[r2SCAN] CoNiAl2 (P4/mmm), (001) surface, ending in half a plane of Ni over Al: outer atoms move out from slab middle (Ni) = -0.15 Å
[r2SCAN] F2 O1 Te1 (P21, #4), (100) slab, half a plane of F termination above Te: outer atoms move out from slab middle (F) = -0.20 Å